DFT results

Nb2SrBa3O9 [P63/m] by DFT (r2SCAN) -> F_vib including zero-point energy at 50 K 53 meV/atom, F_vib including zero-point energy at 100 K 50 meV/atom, F_vib including zero-point energy at 200 K 35 meV/atom, F_vib including zero-point energy at 298 K 11 meV/atom, F_vib including zero-point energy at 600 K -99 meV/atom, F_vib including zero-point energy at 1000 K -303 meV/atom
kagome FeSn [P6/mmm] by DFT (r2SCAN) -> F_vib including zero-point energy at 50 K 29 meV/atom, F_vib including zero-point energy at 100 K 25 meV/atom, F_vib including zero-point energy at 200 K 5 meV/atom, F_vib including zero-point energy at 298 K -26 meV/atom, F_vib including zero-point energy at 600 K -164 meV/atom, F_vib including zero-point energy at 1000 K -406 meV/atom
ceria (cerium(IV) oxide) [Fm-3m] by DFT (r2SCAN) -> F_vib including zero-point energy at 50 K 55 meV/atom, F_vib including zero-point energy at 100 K 54 meV/atom, F_vib including zero-point energy at 200 K 44 meV/atom, F_vib including zero-point energy at 298 K 25 meV/atom, F_vib including zero-point energy at 600 K -69 meV/atom, F_vib including zero-point energy at 1000 K -252 meV/atom
Sn3Fe2Mn [Cmmm] by DFT (r2SCAN) -> F_vib including zero-point energy at 50 K 29 meV/atom, F_vib including zero-point energy at 100 K 25 meV/atom, F_vib including zero-point energy at 200 K 5 meV/atom, F_vib including zero-point energy at 298 K -26 meV/atom, F_vib including zero-point energy at 600 K -164 meV/atom, F_vib including zero-point energy at 1000 K -406 meV/atom
Zr2Se3S3 [Pm] by r²SCAN+rVV10 -> F_vib including zero-point energy at 50 K 36 meV/atom, F_vib including zero-point energy at 100 K 33 meV/atom, F_vib including zero-point energy at 200 K 16 meV/atom, F_vib including zero-point energy at 298 K -11 meV/atom, F_vib including zero-point energy at 600 K -135 meV/atom, F_vib including zero-point energy at 1000 K -360 meV/atom
NiTa4P [P4/mcc] by DFT (r2SCAN) -> F_vib including zero-point energy at 50 K 34 meV/atom, F_vib including zero-point energy at 100 K 31 meV/atom, F_vib including zero-point energy at 200 K 13 meV/atom, F_vib including zero-point energy at 298 K -15 meV/atom, F_vib including zero-point energy at 600 K -143 meV/atom, F_vib including zero-point energy at 1000 K -373 meV/atom
melilite-type MgBa2Ge2O7 by DFT (r2SCAN) -> F_vib including zero-point energy at 50 K 64 meV/atom, F_vib including zero-point energy at 100 K 62 meV/atom, F_vib including zero-point energy at 200 K 50 meV/atom, F_vib including zero-point energy at 298 K 30 meV/atom, F_vib including zero-point energy at 600 K -66 meV/atom, F_vib including zero-point energy at 1000 K -250 meV/atom
W4VSe10 [R3m] by r²SCAN+rVV10 -> F_vib including zero-point energy at 50 K 35 meV/atom, F_vib including zero-point energy at 100 K 32 meV/atom, F_vib including zero-point energy at 200 K 16 meV/atom, F_vib including zero-point energy at 298 K -11 meV/atom, F_vib including zero-point energy at 600 K -135 meV/atom, F_vib including zero-point energy at 1000 K -359 meV/atom
SrMgP2O7 (strontium magnesium diphosphate) [P21/c] by DFT (r2SCAN) -> F_vib including zero-point energy at 50 K 91 meV/atom, F_vib including zero-point energy at 100 K 90 meV/atom, F_vib including zero-point energy at 200 K 82 meV/atom, F_vib including zero-point energy at 298 K 67 meV/atom, F_vib including zero-point energy at 600 K -7 meV/atom, F_vib including zero-point energy at 1000 K -158 meV/atom
rock-salt TiN [Fm-3m] by DFT (r2SCAN) -> F_vib including zero-point energy at 50 K 73 meV/atom, F_vib including zero-point energy at 100 K 73 meV/atom, F_vib including zero-point energy at 200 K 67 meV/atom, F_vib including zero-point energy at 298 K 55 meV/atom, F_vib including zero-point energy at 600 K -17 meV/atom, F_vib including zero-point energy at 1000 K -168 meV/atom
HfNa2Si2O7 [P-1] by DFT (r2SCAN) -> F_vib including zero-point energy at 50 K 79 meV/atom, F_vib including zero-point energy at 100 K 78 meV/atom, F_vib including zero-point energy at 200 K 69 meV/atom, F_vib including zero-point energy at 298 K 53 meV/atom, F_vib including zero-point energy at 600 K -29 meV/atom, F_vib including zero-point energy at 1000 K -192 meV/atom
AlSb (aluminium antimonide) [P42/mnm] by r²SCAN+rVV10 -> F_vib including zero-point energy at 50 K 35 meV/atom, F_vib including zero-point energy at 100 K 31 meV/atom, F_vib including zero-point energy at 200 K 11 meV/atom, F_vib including zero-point energy at 298 K -18 meV/atom, F_vib including zero-point energy at 600 K -151 meV/atom, F_vib including zero-point energy at 1000 K -385 meV/atom
Ca3SrO4 [Pm-3m] by DFT (r2SCAN) -> F_vib including zero-point energy at 50 K 50 meV/atom, F_vib including zero-point energy at 100 K 48 meV/atom, F_vib including zero-point energy at 200 K 38 meV/atom, F_vib including zero-point energy at 298 K 19 meV/atom, F_vib including zero-point energy at 600 K -79 meV/atom, F_vib including zero-point energy at 1000 K -266 meV/atom
Cu3Mo2O9 [P-1] by DFT (r2SCAN) -> F_vib including zero-point energy at 50 K 68 meV/atom, F_vib including zero-point energy at 100 K 66 meV/atom, F_vib including zero-point energy at 200 K 54 meV/atom, F_vib including zero-point energy at 298 K 35 meV/atom, F_vib including zero-point energy at 600 K -60 meV/atom, F_vib including zero-point energy at 1000 K -240 meV/atom
ilmenite-type VMnO3 [P-1] by r²SCAN+U -> F_vib including zero-point energy at 50 K 67 meV/atom, F_vib including zero-point energy at 100 K 66 meV/atom, F_vib including zero-point energy at 200 K 58 meV/atom, F_vib including zero-point energy at 298 K 43 meV/atom, F_vib including zero-point energy at 600 K -39 meV/atom, F_vib including zero-point energy at 1000 K -202 meV/atom
CsHf2(PO4)3 [R-3c] by DFT (r2SCAN) -> F_vib including zero-point energy at 50 K 87 meV/atom, F_vib including zero-point energy at 100 K 85 meV/atom, F_vib including zero-point energy at 200 K 75 meV/atom, F_vib including zero-point energy at 298 K 59 meV/atom, F_vib including zero-point energy at 600 K -24 meV/atom, F_vib including zero-point energy at 1000 K -185 meV/atom
C8H8CoN4O2S2 [P21/c] by r²SCAN+rVV10 -> F_vib including zero-point energy at 50 K 179 meV/atom, F_vib including zero-point energy at 100 K 178 meV/atom, F_vib including zero-point energy at 200 K 171 meV/atom, F_vib including zero-point energy at 298 K 159 meV/atom, F_vib including zero-point energy at 600 K 101 meV/atom, F_vib including zero-point energy at 1000 K -17 meV/atom
GdB3O6 [C2/c] by DFT (r2SCAN) -> F_vib including zero-point energy at 50 K 112 meV/atom, F_vib including zero-point energy at 100 K 111 meV/atom, F_vib including zero-point energy at 200 K 105 meV/atom, F_vib including zero-point energy at 298 K 94 meV/atom, F_vib including zero-point energy at 600 K 31 meV/atom, F_vib including zero-point energy at 1000 K -100 meV/atom
rhombohedral tetraboron carbide by DFT (r2SCAN) -> F_vib including zero-point energy at 50 K 139 meV/atom, F_vib including zero-point energy at 100 K 139 meV/atom, F_vib including zero-point energy at 200 K 138 meV/atom, F_vib including zero-point energy at 298 K 135 meV/atom, F_vib including zero-point energy at 600 K 102 meV/atom, F_vib including zero-point energy at 1000 K 14 meV/atom
In5La3O12 [Ia-3d] by DFT (r2SCAN) -> F_vib including zero-point energy at 50 K 55 meV/atom, F_vib including zero-point energy at 100 K 53 meV/atom, F_vib including zero-point energy at 200 K 41 meV/atom, F_vib including zero-point energy at 298 K 21 meV/atom, F_vib including zero-point energy at 600 K -80 meV/atom, F_vib including zero-point energy at 1000 K -270 meV/atom
WDyO4Cl [C2/m] by DFT (r2SCAN) -> F_vib including zero-point energy at 50 K 61 meV/atom, F_vib including zero-point energy at 100 K 58 meV/atom, F_vib including zero-point energy at 200 K 44 meV/atom, F_vib including zero-point energy at 298 K 21 meV/atom, F_vib including zero-point energy at 600 K -85 meV/atom, F_vib including zero-point energy at 1000 K -282 meV/atom
MnCr2S4 (manganese thiochromite) [C2/m] by DFT (r2SCAN) -> F_vib including zero-point energy at 50 K 44 meV/atom, F_vib including zero-point energy at 100 K 42 meV/atom, F_vib including zero-point energy at 200 K 30 meV/atom, F_vib including zero-point energy at 298 K 8 meV/atom, F_vib including zero-point energy at 600 K -99 meV/atom, F_vib including zero-point energy at 1000 K -300 meV/atom
FeGeO3 clinopyroxene [C2/c] by r²SCAN+U -> F_vib including zero-point energy at 50 K 70 meV/atom, F_vib including zero-point energy at 100 K 69 meV/atom, F_vib including zero-point energy at 200 K 61 meV/atom, F_vib including zero-point energy at 298 K 45 meV/atom, F_vib including zero-point energy at 600 K -38 meV/atom, F_vib including zero-point energy at 1000 K -203 meV/atom
Bi2Se3 (bismuth triselenide) [P-3m1] by r²SCAN+rVV10 -> F_vib including zero-point energy at 50 K 18 meV/atom, F_vib including zero-point energy at 100 K 10 meV/atom, F_vib including zero-point energy at 200 K -20 meV/atom, F_vib including zero-point energy at 298 K -61 meV/atom, F_vib including zero-point energy at 600 K -234 meV/atom, F_vib including zero-point energy at 1000 K -522 meV/atom
GaNiS2 [I212121] by DFT (r2SCAN) -> F_vib including zero-point energy at 50 K 41 meV/atom, F_vib including zero-point energy at 100 K 38 meV/atom, F_vib including zero-point energy at 200 K 23 meV/atom, F_vib including zero-point energy at 298 K -2 meV/atom, F_vib including zero-point energy at 600 K -119 meV/atom, F_vib including zero-point energy at 1000 K -334 meV/atom
Ni2MgTeO6 [P21/c] by r²SCAN+U -> F_vib including zero-point energy at 50 K 70 meV/atom, F_vib including zero-point energy at 100 K 69 meV/atom, F_vib including zero-point energy at 200 K 61 meV/atom, F_vib including zero-point energy at 298 K 46 meV/atom, F_vib including zero-point energy at 600 K -34 meV/atom, F_vib including zero-point energy at 1000 K -196 meV/atom
gamma-BiBO by DFT (r2SCAN) -> F_vib including zero-point energy at 50 K 113 meV/atom, F_vib including zero-point energy at 100 K 112 meV/atom, F_vib including zero-point energy at 200 K 106 meV/atom, F_vib including zero-point energy at 298 K 96 meV/atom, F_vib including zero-point energy at 600 K 38 meV/atom, F_vib including zero-point energy at 1000 K -87 meV/atom
Sn2MnO6 [P42/mnm] by r²SCAN+U -> F_vib including zero-point energy at 50 K 74 meV/atom, F_vib including zero-point energy at 100 K 73 meV/atom, F_vib including zero-point energy at 200 K 67 meV/atom, F_vib including zero-point energy at 298 K 53 meV/atom, F_vib including zero-point energy at 600 K -22 meV/atom, F_vib including zero-point energy at 1000 K -177 meV/atom
Sr4GaRuO8 [Cmmm] by DFT (r2SCAN) -> F_vib including zero-point energy at 50 K 55 meV/atom, F_vib including zero-point energy at 100 K 53 meV/atom, F_vib including zero-point energy at 200 K 41 meV/atom, F_vib including zero-point energy at 298 K 21 meV/atom, F_vib including zero-point energy at 600 K -78 meV/atom, F_vib including zero-point energy at 1000 K -267 meV/atom
MnZn4Se5 [R3m] by DFT (r2SCAN) -> F_vib including zero-point energy at 50 K 28 meV/atom, F_vib including zero-point energy at 100 K 23 meV/atom, F_vib including zero-point energy at 200 K 1 meV/atom, F_vib including zero-point energy at 298 K -32 meV/atom, F_vib including zero-point energy at 600 K -176 meV/atom, F_vib including zero-point energy at 1000 K -426 meV/atom
Zn2Sr2O2TeSe [P3m1] by DFT (r2SCAN) -> F_vib including zero-point energy at 50 K 35 meV/atom, F_vib including zero-point energy at 100 K 31 meV/atom, F_vib including zero-point energy at 200 K 11 meV/atom, F_vib including zero-point energy at 298 K -18 meV/atom, F_vib including zero-point energy at 600 K -152 meV/atom, F_vib including zero-point energy at 1000 K -387 meV/atom
BiScO4 [P2/c] by DFT (r2SCAN) -> F_vib including zero-point energy at 50 K 64 meV/atom, F_vib including zero-point energy at 100 K 63 meV/atom, F_vib including zero-point energy at 200 K 54 meV/atom, F_vib including zero-point energy at 298 K 38 meV/atom, F_vib including zero-point energy at 600 K -48 meV/atom, F_vib including zero-point energy at 1000 K -217 meV/atom